First-principles data

DFT (r2SCAN) run on AuSnP₂ [C2/m, #12] finished: average interband contribution to Im(ε) in the 800–2500 nm range = 15
DFT (r2SCAN) run on Cu₃TiTe₄ [P-43m, #215] finished: shear modulus G = 14 GPa, elastic modulus (E) = 36 GPa
mBEEF run on Ta₃WAl₁₂ [Immm, #71], +3% biaxial strain in the (001) plane finished: calculated VBM–CBM gap = 0.00 eV
DFT (r2SCAN) run on Ca₂Mg₂In₂N [I4₁/amd, #141], (100) face, terminated by Ca₂Mg₂In₂N over Ca₂Mg₂In₂N finished: surface energy σ = 0.70 J/m²
r²SCAN+rVV10 run on CsPbHgBr3 [C2/m] finished: convex hull distance ΔE_hull = 97 meV/atom, cohesive energy (E_coh) = 2.66 eV per atom, D_calc = 6.00 g/cm3, formation energy E_f calculated with spin–orbit coupling (SOC) = -1.088 eV per atom
hybrid DFT (HSE06) run on Ga₃Al₂AsSb₄ [Imm2, #44], +0.75% uniaxial strain along [010] finished: min. optical phonon freq. at Γ (imag. as negative) = 49.52 cm^-1
DFT (r2SCAN) run on CsNi(CN)2Br [I4/mmm] (remark: without LO-TO splitting) finished: highest optical phonon frequency at Γ = 2217 cm^-1
r²SCAN+SOC run on C₆H₆BrCdNO₃ [P-1, #2], valence-band holes (remark: The holes are so heavy that they may hop rather than move in bands, which the calculation assumes) finished: maximum S²σ/τ at 300 K = 8.8 ×10¹⁰ W/(m K² s), maximum S²σ/τ at 600 K = 9.6 ×10¹⁰ W/(m K² s), maximum S²σ/τ at 900 K = 9.0 ×10¹⁰ W/(m K² s)